Crystal  Space group  System  Method  Result
HfAs2  Pnma  -  DFT (LDA)  DOS within ~0.4 eV of EF 0.143 states/eV per atom
MgAl3  Fmmm, No. 69  -  DFT (LDA)  DOS within ~0.4 eV of EF 0.385 states/eV per atom
Hf5ZrN5  C2/m  neutral N vacancy (site 1 of 3), 33-atom cell  HSEsol  DOS within ~0.4 eV of EF 0.319 states/eV per atom
Hf4TaSSe9  P1, No. 1  neutral selenium vacancy (site 8 of 9), 30-atom supercell  rVV10  DOS within ~0.4 eV of EF 0.231 states/eV per atom
Hf4C2SbTe  P-6m2  -  rVV10  DOS within ~0.4 eV of EF 0.346 states/eV per atom
Ti4InC2P  P-6m2, No. 187  scandium-on-titanium substitution (site 2 of 2), 1 out of 16  vdW-DF3-opt1  DOS within ~0.4 eV of EF 0.518 states/eV per atom
Nb8AlGaGe2  P422, No. 89  -  vdW-DF2  DOS within ~0.4 eV of EF 0.793 states/eV per atom
V3Te  Pm-3n, No. 223  iodine-on-tellurium substitution, 1 out of 8  optB88-vdW  DOS within ~0.4 eV of EF 0.695 states/eV per atom
Ti8CO  Fm-3m, No. 225  -  hybrid DFT (HSE06)  DOS within ~0.4 eV of EF 0.746 states/eV per atom; Voigt–Reuss–Hill shear modulus 89.46 GPa; Young's modulus (Voigt–Reuss–Hill average) 227.5 GPa; highest zone-center phonon frequency of the computed cell 649.5 cm⁻¹; mixing energy relative to Ti4O and Ti4C in the Pm-3m structure -31.38 meV atom⁻¹; Voigt-Reuss-Hill Poisson ratio ν_VRH 0.272
HfTi5V2N4  Pm, No. 6  neutral nitrogen self-interstitial, 36-atom supercell  hybrid DFT (HSE06)  DOS within ~0.4 eV of EF 0.357 states/eV per atom
monoclinic EuNbO4  -  titanium-on-europium substitution, 1 out of 4  hybrid DFT (HSE06)  DOS within ~0.4 eV of EF 0.184 states/eV per atom; spin polarization near EF 86.63 %; total spin moment per cell 19 μB; largest local spin magnetic moment μ_spin 6.396 μB
LaAg5  F-43m, No. 216  neutral lanthanum on the silver site (16-fold site), 24-atom supercell  r2SCAN+D4  DOS within ~0.4 eV of EF 0.552 states/eV per atom
AgF3  Im-3, No. 204  chlorine-on-fluorine substitution, 1 out of 24  hybrid DFT (HSE06)  DOS within ~0.4 eV of EF 0.198 states/eV per atom
ZrSbSe  C2/m, No. 12  -  DFT (r2SCAN)  DOS within ~0.4 eV of EF 0.209 states/eV per atom
NbMoB4  P6/mmm  2 + 2 superlattice  rVV10  DOS within ~0.4 eV of EF 0.432 states/eV per atom
Ta4Mo3WN4  I4mm  -  r2SCAN-L  DOS within ~0.4 eV of EF 0.242 states/eV per atom